When the rubidium gadolinium tungsten oxide RbGdW2O8 (C2/c, No. 15) (at 600 K) is calculated with r2SCAN, the phonon frequency below which 50% of the heat is carried is 56 1/cm and the phonon frequency below which 90% of the heat is carried is 418 1/cm. When VP2O7 (P2_1, No. 4) (at 600 K) is calculated with r²SCAN+U, the phonon frequency below which 50% of the heat is carried is 83 1/cm and the phonon frequency below which 90% of the heat is carried is 373 1/cm. We ran r²SCAN+rVV10 on the silver beryllium tin selenide Ag2BeSnSe4 (I-4, No. 82) (at 300 K) and found that its phonon frequency below which 50% of the heat is carried is 32 1/cm and its phonon frequency below which 90% of the heat is carried is 78 1/cm. We ran r2SCAN on kagome Fe3Sn2 (R-3m) (at 600 K) and found that its phonon frequency below which 50% of the heat is carried is 61 1/cm and its phonon frequency below which 90% of the heat is carried is 197 1/cm. We ran r2SCAN on Ga2O(PO4) (P-1) (at 300 K) and found that its phonon frequency below which 50% of the heat is carried is 79 1/cm and its phonon frequency below which 90% of the heat is carried is 323 1/cm. We ran r²SCAN+rVV10 on the barium tin sulfide Ba2SnS4 (P2_1/c, No. 14) (at 300 K) and found that its phonon frequency below which 50% of the heat is carried is 27 1/cm and its phonon frequency below which 90% of the heat is carried is 105 1/cm. When BaAl4Se7 (Pc) (at 300 K) is calculated with r²SCAN+rVV10, the phonon frequency below which 50% of the heat is carried is 79 1/cm and the phonon frequency below which 90% of the heat is carried is 324 1/cm. When Ba2Cu(PO4)2 (C2/m, No. 12) (at 300 K) is calculated with r2SCAN, the phonon frequency below which 50% of the heat is carried is 50 1/cm and the phonon frequency below which 90% of the heat is carried is 161 1/cm. We ran r2SCAN on SrLaON (Pmma) (at 600 K) and found that its phonon frequency below which 50% of the heat is carried is 51 1/cm and its phonon frequency below which 90% of the heat is carried is 146 1/cm. We ran r2SCAN on Ag6GeO4(SeO4) (I4_1/amd, No. 141) (at 300 K) and found that its phonon frequency below which 50% of the heat is carried is 37 1/cm and its phonon frequency below which 90% of the heat is carried is 191 1/cm. We ran r²SCAN+rVV10 on the copper gallium aluminum telluride Cu2GaAlTe4 (I-42m, No. 121) (at 300 K) and found that its phonon frequency below which 50% of the heat is carried is 35 1/cm and its phonon frequency below which 90% of the heat is carried is 77 1/cm. We ran r2SCAN on NaZnHP2O7 (P-1) (at 300 K) and found that its phonon frequency below which 50% of the heat is carried is 54 1/cm and its phonon frequency below which 90% of the heat is carried is 234 1/cm. We ran r²SCAN+rVV10 on ThTe2I2 (C2/m, No. 12) (at 300 K) and found that its phonon frequency below which 50% of the heat is carried is 20 1/cm and its phonon frequency below which 90% of the heat is carried is 54 1/cm. We ran r2SCAN on luzonite-type In0.25Ga0.75N (at 600 K) and found that its phonon frequency below which 50% of the heat is carried is 97 1/cm and its phonon frequency below which 90% of the heat is carried is 204 1/cm. When GaAlTeO6 (P42nm) (at 300 K) is calculated with r2SCAN, the phonon frequency below which 50% of the heat is carried is 95 1/cm and the phonon frequency below which 90% of the heat is carried is 204 1/cm. We ran r2SCAN on MnZrSe3 (C2/m) (at 300 K) and found that its phonon frequency below which 50% of the heat is carried is 31 1/cm and its phonon frequency below which 90% of the heat is carried is 101 1/cm. We ran r²SCAN+U on MnV2O5 (Cmcm) (at 600 K) and found that its phonon frequency below which 50% of the heat is carried is 79 1/cm and its phonon frequency below which 90% of the heat is carried is 253 1/cm. We ran r2SCAN on the zinc gallium chromium sulfide Zn3Ga2Cr12S24 (I-4m2, No. 119) (at 300 K) and found that its phonon frequency below which 50% of the heat is carried is 57 1/cm and its phonon frequency below which 90% of the heat is carried is 96 1/cm. We ran r²SCAN+U on low-temperature 2H-barium manganite (at 600 K) and found that its phonon frequency below which 50% of the heat is carried is 237 1/cm and its phonon frequency below which 90% of the heat is carried is 439 1/cm. We ran r2SCAN on CuInSeS (R3m, No. 160) (at 300 K) and found that its phonon frequency below which 50% of the heat is carried is 34 1/cm and its phonon frequency below which 90% of the heat is carried is 78 1/cm. We ran r2SCAN on In5GaS8 (I-4) (at 300 K) and found that its phonon frequency below which 50% of the heat is carried is 37 1/cm and its phonon frequency below which 90% of the heat is carried is 134 1/cm. When Li4TiO4 (Cmcm) (at 600 K) is calculated with r2SCAN, the phonon frequency below which 50% of the heat is carried is 98 1/cm and the phonon frequency below which 90% of the heat is carried is 286 1/cm. We ran r²SCAN+rVV10 on CaGeSe2 (Pmn2_1, No. 31) (at 300 K) and found that its phonon frequency below which 50% of the heat is carried is 92 1/cm and its phonon frequency below which 90% of the heat is carried is 199 1/cm. When SrMn2(P2O7)2 (P-1) (at 300 K) is calculated with r²SCAN+U, the phonon frequency below which 50% of the heat is carried is 66 1/cm and the phonon frequency below which 90% of the heat is carried is 305 1/cm.